Computed values

junction between Ga0.875Al0.125As and In0.25Al0.75As0.75P0.25 grown on GaAs(001)
functional: HSE06 + SOC
conduction band offset E_c(In0.25Al0.75As0.75P0.25) − E_c(Ga0.875Al0.125As): 0.074 eV
valence band offset E_v(Ga0.875Al0.125As) − E_v(In0.25Al0.75As0.75P0.25): 0.395 eV
computed E_g(Ga0.875Al0.125As): 1.439 eV
computed E_g(In0.25Al0.75As0.75P0.25): 1.907 eV

junction between GaAs and Ga0.0625In0.9375P grown on GaAs(001)
functional: HSE06 + SOC
conduction band offset E_c(Ga0.0625In0.9375P) − E_c(GaAs): -0.151 eV
valence band offset E_v(GaAs) − E_v(Ga0.0625In0.9375P): 0.301 eV
computed E_g(GaAs): 1.30 eV
computed E_g(Ga0.0625In0.9375P): 1.45 eV

junction between Ga0.0625Al0.9375Sb and Al0.375In0.625Sb grown on In0.25Al0.75Sb(001)
functional: HSE06 + SOC
conduction band offset E_c(Al0.375In0.625Sb) − E_c(Ga0.0625Al0.9375Sb): -0.224 eV
valence band offset E_v(Ga0.0625Al0.9375Sb) − E_v(Al0.375In0.625Sb): -0.291 eV
computed E_g(Ga0.0625Al0.9375Sb): 1.320 eV
computed E_g(Al0.375In0.625Sb): 0.805 eV

junction between β-Ga1.75Al0.25O3 and β-Ga1.75In0.25O3 grown on β-Ga1.75Al0.25O3(−201)
functional: a dielectric-dependent hybrid + SOC
conduction band offset E_c(β-Ga1.75In0.25O3) − E_c(β-Ga1.75Al0.25O3): -0.245 eV
computed E_g(β-Ga1.75Al0.25O3): 5.306 eV
computed E_g(β-Ga1.75In0.25O3): 4.901 eV

junction between InP and MgS grown on In0.3125Ga0.6875As(110)
functional: HSE06 + SOC
remark: this method failed a lab check: barrier for electrons
conduction band offset E_c(MgS) − E_c(InP): 0.720 eV

junction between Ga0.1875In0.8125P and In0.6875Al0.3125As0.5P0.5 grown on In0.625Al0.375As(001)
functional: HSE06 + SOC
conduction band offset E_c(In0.6875Al0.3125As0.5P0.5) − E_c(Ga0.1875In0.8125P): 0.128 eV
valence band offset E_v(Ga0.1875In0.8125P) − E_v(In0.6875Al0.3125As0.5P0.5): -0.0263 eV
computed E_g(Ga0.1875In0.8125P): 1.28 eV
computed E_g(In0.6875Al0.3125As0.5P0.5): 1.38 eV

In0.3125Ga0.6875P/AlAs on GaAs(001)
functional: HSE06 + SOC
conduction band offset E_c(AlAs) − E_c(In0.3125Ga0.6875P): -0.134 eV
valence band offset E_v(In0.3125Ga0.6875P) − E_v(AlAs): 0.145 eV
computed E_g(In0.3125Ga0.6875P): 1.960 eV
computed E_g(AlAs): 1.971 eV

junction between InP0.625As0.375 and In0.75Ga0.25As0.8125P0.1875 grown on InP(001)
functional: HSE06 + SOC
conduction band offset E_c(In0.75Ga0.25As0.8125P0.1875) − E_c(InP0.625As0.375): -0.157 eV
valence band offset E_v(InP0.625As0.375) − E_v(In0.75Ga0.25As0.8125P0.1875): -0.169 eV
computed E_g(InP0.625As0.375): 0.956 eV
computed E_g(In0.75Ga0.25As0.8125P0.1875): 0.630 eV

In0.0625Ga0.9375As0.5625Sb0.4375/In0.0625Al0.6875Ga0.25As0.5625Sb0.4375 on InP(001)
functional: HSE06 + SOC
conduction band offset E_c(In0.0625Al0.6875Ga0.25As0.5625Sb0.4375) − E_c(In0.0625Ga0.9375As0.5625Sb0.4375): 0.577 eV
valence band offset E_v(In0.0625Ga0.9375As0.5625Sb0.4375) − E_v(In0.0625Al0.6875Ga0.25As0.5625Sb0.4375): 0.316 eV
computed E_g(In0.0625Ga0.9375As0.5625Sb0.4375): 0.648 eV
computed E_g(In0.0625Al0.6875Ga0.25As0.5625Sb0.4375): 1.54 eV

junction between In0.0625Al0.9375As0.8125P0.1875 and In0.5Al0.1875Ga0.3125P grown on AlAs(001)
functional: HSE06 + SOC
conduction band offset E_c(In0.5Al0.1875Ga0.3125P) − E_c(In0.0625Al0.9375As0.8125P0.1875): 0.169 eV
valence band offset E_v(In0.0625Al0.9375As0.8125P0.1875) − E_v(In0.5Al0.1875Ga0.3125P): 0.015 eV
computed E_g(In0.0625Al0.9375As0.8125P0.1875): 1.967 eV
computed E_g(In0.5Al0.1875Ga0.3125P): 2.151 eV

Ba0.5Pb0.5Hf0.25Sn0.75O3/LaScO3 on Ba0.5Pb0.5Hf0.25Sn0.75O3(001)
functional: a dielectric-dependent hybrid + SOC
remark: this method failed a lab check: barrier for electrons
conduction band offset E_c(LaScO3) − E_c(Ba0.5Pb0.5Hf0.25Sn0.75O3): 1.82 eV

junction between β-Ga2O3 and β-Ga0.5Al1.5O3 grown on β-Al0.5Ga1.5O3(001)
functional: a dielectric-dependent hybrid + SOC
conduction band offset E_c(β-Ga0.5Al1.5O3) − E_c(β-Ga2O3): 1.32 eV
computed E_g(β-Ga2O3): 5.15 eV
computed E_g(β-Ga0.5Al1.5O3): 6.75 eV

junction between Ge0.59375Si0.40625 and Si grown on Si0.5Ge0.5(001)
functional: HSE06 + SOC
conduction band offset E_c(Si) − E_c(Ge0.59375Si0.40625): -0.524 eV
valence band offset E_v(Ge0.59375Si0.40625) − E_v(Si): 0.361 eV
computed E_g(Ge0.59375Si0.40625): 0.955 eV
computed E_g(Si): 0.793 eV

GaAs0.875P0.125/AlAs0.5625P0.4375 on GaAs0.875P0.125(001)
functional: HSE06 + SOC
conduction band offset E_c(AlAs0.5625P0.4375) − E_c(GaAs0.875P0.125): -0.211 eV
valence band offset E_v(GaAs0.875P0.125) − E_v(AlAs0.5625P0.4375): 0.708 eV
computed E_g(GaAs0.875P0.125): 1.466 eV
computed E_g(AlAs0.5625P0.4375): 1.963 eV

junction between Al0.3125Ga0.6875P0.6875Sb0.3125 and GaAs grown on GaAs(001)
functional: HSE06 + SOC
conduction band offset E_c(GaAs) − E_c(Al0.3125Ga0.6875P0.6875Sb0.3125): -0.244 eV
valence band offset E_v(Al0.3125Ga0.6875P0.6875Sb0.3125) − E_v(GaAs): 0.044 eV
computed E_g(Al0.3125Ga0.6875P0.6875Sb0.3125): 1.505 eV
computed E_g(GaAs): 1.304 eV

In0.5Ga0.5As/Al0.875Ga0.125As0.375Sb0.625 on InP(001)
functional: HSE06 + SOC
conduction band offset E_c(Al0.875Ga0.125As0.375Sb0.625) − E_c(In0.5Ga0.5As): 0.906 eV
valence band offset E_v(In0.5Ga0.5As) − E_v(Al0.875Ga0.125As0.375Sb0.625): -0.151 eV
computed E_g(In0.5Ga0.5As): 0.652 eV
computed E_g(Al0.875Ga0.125As0.375Sb0.625): 1.407 eV

junction between AlP0.25As0.75 and Al0.875In0.125As grown on In0.4375Al0.5625P(001)
functional: HSE06 + SOC
conduction band offset E_c(Al0.875In0.125As) − E_c(AlP0.25As0.75): 0.148 eV
valence band offset E_v(AlP0.25As0.75) − E_v(Al0.875In0.125As): -0.229 eV
computed E_g(AlP0.25As0.75): 1.946 eV
computed E_g(Al0.875In0.125As): 1.864 eV

junction between CdS and AlSb0.75As0.25 grown on MgSe(110)
functional: HSE06 + SOC
remark: this method failed a lab check: barrier for electrons
conduction band offset E_c(AlSb0.75As0.25) − E_c(CdS): 0.947 eV

junction between Ge0.125Si0.875 and Ge0.4375Si0.5625 grown on Si(001)
functional: HSE06 + SOC
conduction band offset E_c(Ge0.4375Si0.5625) − E_c(Ge0.125Si0.875): 0.117 eV
valence band offset E_v(Ge0.125Si0.875) − E_v(Ge0.4375Si0.5625): -0.323 eV
computed E_g(Ge0.125Si0.875): 1.02 eV
computed E_g(Ge0.4375Si0.5625): 0.816 eV

junction between In0.3125Al0.1875Ga0.5Sb and In0.1875Al0.8125As0.125Sb0.875 grown on GaSb(001)
functional: HSE06 + SOC
conduction band offset E_c(In0.1875Al0.8125As0.125Sb0.875) − E_c(In0.3125Al0.1875Ga0.5Sb): 0.337 eV
valence band offset E_v(In0.3125Al0.1875Ga0.5Sb) − E_v(In0.1875Al0.8125As0.125Sb0.875): 0.396 eV
computed E_g(In0.3125Al0.1875Ga0.5Sb): 0.676 eV
computed E_g(In0.1875Al0.8125As0.125Sb0.875): 1.409 eV

junction between Pb0.5Sr0.5SnO3 and CaZrO3 grown on Pb0.5Sr0.5SnO3(001)
functional: a dielectric-dependent hybrid + SOC
remark: this method failed a lab check: barrier for electrons
conduction band offset E_c(CaZrO3) − E_c(Pb0.5Sr0.5SnO3): 1.915 eV

junction between In0.5625Al0.25Ga0.1875As and Al0.5625Ga0.4375As0.4375Sb0.5625 grown on InP(001)
functional: HSE06 + SOC
conduction band offset E_c(Al0.5625Ga0.4375As0.4375Sb0.5625) − E_c(In0.5625Al0.25Ga0.1875As): 0.833 eV
valence band offset E_v(In0.5625Al0.25Ga0.1875As) − E_v(Al0.5625Ga0.4375As0.4375Sb0.5625): -0.366 eV
computed E_g(In0.5625Al0.25Ga0.1875As): 0.981 eV
computed E_g(Al0.5625Ga0.4375As0.4375Sb0.5625): 1.449 eV

junction between In0.625Al0.375As0.5Sb0.5 and Ga0.8125Al0.1875Sb grown on Ga0.8125Al0.1875Sb(001)
functional: HSE06 + SOC
conduction band offset E_c(Ga0.8125Al0.1875Sb) − E_c(In0.625Al0.375As0.5Sb0.5): 0.323 eV
valence band offset E_v(In0.625Al0.375As0.5Sb0.5) − E_v(Ga0.8125Al0.1875Sb): -0.313 eV
computed E_g(In0.625Al0.375As0.5Sb0.5): 0.782 eV
computed E_g(Ga0.8125Al0.1875Sb): 0.791 eV

junction between Ge and Mg0.9375Zn0.0625S grown on Ge(110)
functional: HSE06 + SOC
remark: this method failed a lab check: barrier for electrons
conduction band offset E_c(Mg0.9375Zn0.0625S) − E_c(Ge): 0.468 eV